r²SCAN+rVV10 predicts that P42/mnm CrO2(100) on Fm-3m Au(100) has a work of separation W_sep of 1.20 J m-2, a shortest nearest-neighbor distance across the interface of 2.17 Å and a contact potential difference of 1.32 eV.